Calculated properties

* NiSe2O5 (space group C2/c): r2SCAN+U energy of formation -0.99 eV/atom
* PdSc2Ge3 (space group P6_3/mmc): r²SCAN energy of formation -0.69 eV/atom